[r²SCAN + spin-orbit coupling] Ga2SrP2 (R-3m, no. 166), valence-band holes (remark: The undoped crystal's own electrons and holes change the coefficient by 10 μV/K or more up to 10¹⁸ per cm³ at 600 K and up to 10¹⁹ at 900 K, and the second set's often at heavier doping and lower temperature too. Those values hang on the gap, and on giving electrons and holes the same relaxation time. r2SCAN usually makes a gap too narrow. HSE06 gives these bands a gap of 0.56 eV): maximum PF/τ at 300 K = 2.2 ×10¹⁰ W/(m K² s), maximum PF/τ at 600 K = 6.0 ×10¹⁰ W/(m K² s), maximum PF/τ at 900 K = 11 ×10¹⁰ W/(m K² s)
[r²SCAN+rVV10] USr2Rb3S6 (C2/m, no. 12): energy above hull (E_hull) = 0.0 meV/atom, energy of cohesion = 4.50 eV per atom, calculated density = 4.06 g/cm3, formation enthalpy with spin-orbit coupling = -1.942 eV per atom